DFT results

Ag2 B1 Ga1 O4 (space group #82), Si_B
functional: HSE06
remark: further charges may be stable
Ec − ε(+/0): 0.04 eV

Bi1 O4 Y1 (space group #13), H_i
functional: r2SCAN with HSE06 band edges
Ec − ε(+/0): 0.01 eV